{"compound": "SrIr4Ge6", "space_group": "I-42m", "method": "r2SCAN meta-GGA", "remark": "elastically unstable", "second-order elastic constant C11 [GPa]": 277, "second-order elastic constant C12 [GPa]": 73.9, "second-order elastic constant C13 [GPa]": 96.1, "second-order elastic constant C33 [GPa]": 310, "second-order elastic constant C44 [GPa]": 90.5, "second-order elastic constant C66 [GPa]": -2.1}
{"compound": "MgS2", "space_group": "Pa-3, no. 205", "system": "-2% (001) biaxial strain", "method": "DFT (PBEsol)", "lowest zone-centre optic mode frequency (negative when imaginary) [1/cm]": 110.1, "average lattice thermal conductivity at 300 K [W/m·K]": 10.37, "average κL at 300 K (isotopically pure) [W/m·K]": 10.56}
{"compound": "RbK2CdH5", "space_group": "I4/mcm, no. 140", "method": "HSE06 hybrid DFT", "calculated Eg^dir [eV]": 4.38, "calculated band gap including spin-orbit coupling [eV]": 4.32}
{"compound": "Ti2AlN", "space_group": "P63/mmc", "method": "PBEsol+DMFT at 600 K with a fixed double counting", "magnetic-ion character at the poorer band edge in DMFT, set to 0 if gapless or if a wide band determines the gap [%]": 0.00}
{"compound": "TiCrPd6", "space_group": "P4/mmm, no. 123", "method": "r2SCAN meta-GGA", "electric field gradient Vzz at Ti [×10²¹ V/m²]": -0.61, "Ti quadrupolar asymmetry parameter ηQ": 0.00, "absolute value of the nuclear quadrupole coupling constant of titanium [MHz]": 3.67, "highest ν_NQR(Ti) [MHz]": 0.787, "electric field gradient Vzz at Cr [×10²¹ V/m²]": -1.34, "Cr quadrupolar asymmetry parameter ηQ": 0.00}
{"compound": "Sc2Co12P7", "space_group": "P-6, no. 174", "system": "(11-20)-oriented surface, CoP-terminated, with P beneath and, on the other side, Co-terminated, with Sc2P, Co and P beneath", "method": "r2SCAN meta-GGA", "surface energy averaged over both terminations [J m⁻²]": 2.32, "mean tensile surface stress averaged over in-plane directions [N/m]": 0.9}
{"compound": "spinel ZnAl2S4", "system": "holes", "method": "r2SCAN + SOC", "absolute Seebeck coefficient S(T = 600 K) at doping level N = 1e+18 cm⁻³ [μV K⁻¹]": 753, "absolute Seebeck coefficient S(T = 600 K) at doping level N = 1e+19 cm⁻³ [μV K⁻¹]": 555, "absolute Seebeck coefficient S(T = 600 K) at doping level N = 1e+20 cm⁻³ [μV K⁻¹]": 357, "absolute Seebeck coefficient S(T = 600 K) at doping level N = 1e+21 cm⁻³ [μV K⁻¹]": 160}
{"compound": "YSn3N4", "space_group": "P63/mmc, no. 194", "method": "HSE06 hybrid DFT", "ΔEf [eV per atom]": 0.02}